sulvanite-type Cu3VTe4 (P-43m) | r²SCAN with spin–orbit coupling | valence-band spin-orbit splitting Δ_SO 0.27 eV | valence-band spin splitting 2 meV | conduction-electron spin splitting 0.00 meV